Computed values

Compound & Space group & Theory & Result \\
\hline
defect chalcopyrite cadmium aluminum selenide & - & PBEsol+D3 & unit cell volume (14 atoms) 348.8 Å³ \\
cubic Li$_2$Pt$_3$B & P4$_3$32 & PBE0 & unit cell volume 311.8 Å³; number of formula units Z 4; volume per atom 12.99 Å³ \\
rhombohedral Ca$_2$Mg$_7$ & R-3m & r²SCAN & unit cell volume (hexagonal axes) 1464 Å³; number of atoms in the cell 54 \\
UHSeS & R3m & r2SCAN+rVV10 & volume of the conventional unit cell (hexagonal axes, 12 atoms) 236.2 Å³; volume per atom 19.68 Å³ \\
monoclinic CCl$_3$F$_3$Si & C2/m & r2SCAN+D3(BJ) & unit cell volume 662.0 Å³; number of atoms in the cell 32 \\
α-ditantalum carbide & - & PET-OMat-S (machine-learned potential) & unit cell volume (3 atoms) 41.81 Å³ \\
Ca2TiSnO6 & P4/mmm & SevenNet-0 (machine-learned potential) & unit-cell volume (Z = 1) 126.2 Å³ \\
Br₅CsPbSn & Fmmm & PET-MAD-S 1.6 (machine-learned potential) & unit cell volume 2275 Å³; number of formula units Z 8 \\